VPdPt (space group Cmcm) by r2SCAN -> V$_{zz}$(V) 1.99 ×10²¹ V/m², V NQCC (absolute value) 2.50 MHz, highest-frequency V NQR line 0.535 MHz, V$_{zz}$(Pd) 4.21 ×10²¹ V/m², quadrupole asymmetry parameter for palladium 0.14
Ag$_{0.5}$K$_{0.5}$NbO$_3$/KNbO$_3$ heterojunction, (001) orientation, at the in-plane lattice constant of SrTiO$_3$ by a dielectric-dependent hybrid + SOC (remark: this method failed a lab check: barrier for electrons) -> conduction-band offset (KNbO3 minus Ag0.5K0.5NbO3) -0.120 eV